Simulation summary

formula	symmetry	case	functional	remark	result
CdZnO<sub>2</sub>	Pna2<sub>1</sub>, #33	V<sub>O</sub>, Wyckoff position 4a at (0.06, 0.61, 0.36), chemical potentials most favourable to the defect	r²SCAN with HSE06 band edges	further charges may be stable	formation energy in the +2 charge state with the Fermi level at the valence band maximum -1.83 eV; formation energy in the +1 charge state with the Fermi level at the valence band maximum -0.54 eV; formation energy in the 0 charge state with the Fermi level at the valence band maximum 0.61 eV
ZrCuSi(001) surface	Pnma, #62	3.6 Å slab	MACE-MPA-0 (machine-learned potential)	-	γ<sub>surf</sub> 1.88 J m⁻²
K<sub>3</sub>SbO<sub>4</sub>	P2/c, #13	-	r²SCAN+rVV10	-	mass density 3.96 g cm⁻³; decomposition energy (negative if stable) 25 meV atom⁻¹; cohesive energy E<sub>c</sub> 3.88 eV atom⁻¹
Mn<sub>3</sub>Ni<sub>5</sub>	Cmmm, #65	-	PBEsol	-	length of lattice vector a 6.674 angstrom; lattice constant b 7.320 angstrom; c 3.698 angstrom; mass density 8.424 g cm⁻³; average nearest-neighbor distance ⟨d<sub>NN</sub>⟩ 2.445 angstrom; distance from nickel to the closest atom in its first coordination shell 2.418 angstrom
Sc5Mg2Pt2Ag	P4/mbm	-	r2SCAN	-	unscreened intraband plasma energy 2.77 eV; minimum unscreened plasma energy over polarizations 2.06 eV; lowest plasmon energy ħω_pl 12.12 eV; negative of the ratio of the real to the imaginary part of the permittivity at 633 nm 0.15; solar absorptance of an opaque sample 42 %; daylight transmission at 10 nm thickness 31 %
NbIrP	P-62m, #189	-	r2SCAN	-	bulk elastic modulus 253 GPa
hexagonal C2 In1 Si1 Ti4	P-6m2, hexagonal	-	SevenNet-0 (machine-learned potential)	-	mean atomic volume 14.1 Å³/atom
amorphous La53Te47 oxide	-	-	r²SCAN+rVV10	a learned potential made the glass	Cahill-Watson-Pohl minimum thermal conductivity at T = 300 K 0.58 W/(m·K); high-temperature k<sub>min</sub> from the Cahill model 0.60 W/(m·K); v<sub>L</sub> 3.48 km s⁻¹; transverse sound velocity 1.83 km s⁻¹
wurtzite-derived beryllium silicon nitride	-	-	r2SCAN	-	percent change in lattice parameter a per 1% change in volume 0.31; axial strain ε<sub>b</sub> (%) at a volume strain of 1% 0.35; percent expansion of the c axis for 1% volume expansion 0.33
Tm2Mo2C3	C2/m	-	r2SCAN	-	bulk elastic modulus 173 GPa
Na<sub>5</sub>Ce<sub>3</sub>Se<sub>8</sub>	R-3m, #166	-	r²SCAN+rVV10	-	average net Bader charge per Na atom 0.86 e; average net Bader charge per Ce atom 1.86 e; average net Bader charge per Se atom -1.23 e
Sr<sub>2</sub>BiAlTe<sub>5</sub>	Cmc2<sub>1</sub>, #36	-	r²SCAN and r²SCAN+rVV10	-	static ε<sub>r</sub> 24.0
La<sub>2</sub>TiPt<sub>3</sub>Ga<sub>4</sub>	P-4m2, #115	-	r2SCAN	-	Pt 5d PDOS per atom integrated over occupied states 8.9; occupied Pt 5d band center relative to the Fermi level -3.58 eV; Ga 4s PDOS per atom integrated over occupied states 1.2; occupied Ga 4s band center relative to the Fermi level -6.61 eV; Ga 4p PDOS per atom integrated over occupied states 2.2; occupied Ga 4p band center relative to the Fermi level -2.82 eV
BaEu<sub>2</sub>ZnO<sub>5</sub>	Pnma, #62	-	PBE	-	spin moment per Eu atom 6.03 μB
WRuPtPd	Pmmm, #47	-	PBEsol	-	lowest optical-branch frequency at the BZ center (negative for an imaginary mode) 51.82 cm^-1
Ca<sub>3</sub>AgAu<sub>2</sub>In<sub>3</sub>	P-62m, #189	-	r2SCAN	-	electronic density of states N(E<sub>F</sub>) with SO coupling 0.47 per eV per atom